IrCo2 (P-6m2)
functional: PBEsol+DMFT
remark: not the ground state
Sommerfeld coefficient: 38.70 mJ/(mol K²)

hcp Rh (P63/mmc), external pressure of 12 GPa
functional: PBEsol+DMFT
Sommerfeld coefficient: 4.338 mJ/(mol K²)
lab value: Rh (fcc, Fm-3m) at ambient pressure: Sommerfeld coefficient = 4.9 mJ/(mol K²)

Sn6NiCoFe4 (Immm)
functional: PBEsol+DMFT
Sommerfeld coefficient: 195.5 mJ/(mol K²)

Mo4CaBaO8 (Amm2)
functional: PBEsol+DMFT
Sommerfeld coefficient: 17.57 mJ/(mol K²)

ordered FeSn0.5Ge0.5 (Fm-3m)
functional: PBEsol+DMFT
Sommerfeld coefficient: 2.710 mJ/(mol K²)

Ti2Co3Cu (R-3m)
functional: PBEsol+DMFT
Sommerfeld coefficient: 31.878 mJ/(mol K²)

CuPt5Co4 (P4/mmm), +1% (001) biaxial strain
functional: PBEsol+DMFT
Sommerfeld coefficient: 181.1 mJ/(mol K²)

GaNbHfC (P-3m1)
functional: PBEsol+DMFT
Sommerfeld coefficient: 2.700 mJ/(mol K²)

Pd3Ni7 (C2/m)
functional: PBEsol+DMFT
Sommerfeld coefficient: 230.0 mJ/(mol K²)

InPdPtLa (P63mc)
functional: PBEsol+DMFT
Sommerfeld coefficient: 5.084 mJ/(mol K²)

Ga3NiY3Si2 (P-62m)
functional: PBEsol+DMFT
Sommerfeld coefficient: 8.991 mJ/(mol K²)

Nb2C (P-3m1), -1% (11-20) biaxial strain
functional: PBEsol+DMFT
Sommerfeld coefficient: 3.141 mJ/(mol K²)
lab value: unstrained NbC0.5 (alloy, orthorhombic): Sommerfeld coefficient = 0.839 mJ/(mol K²)

Al5NiFe4 (P4/mmm)
functional: PBEsol+DMFT
Sommerfeld coefficient: 41.30 mJ/(mol K²)

Fe3Ta2La (P4/mmm), (110) face, film 4.3 angstroms in thickness
functional: PBEsol+DMFT
Sommerfeld coefficient: 51.384 mJ/(mol K²)

Ni2Y2Se (R-3m), (11-20) face, film 7.8 angstroms in thickness
functional: PBEsol+DMFT
Sommerfeld coefficient: 7.365 mJ/(mol K²)

Ta2Co7 (C2/m)
functional: PBEsol+DMFT
Sommerfeld coefficient: 64.728 mJ/(mol K²)